Computed values

CeTlNa2Br6 (R3) / DFT-HSE06 / maximum absolute site-projected moment within Ce spheres: 0.99 μ_B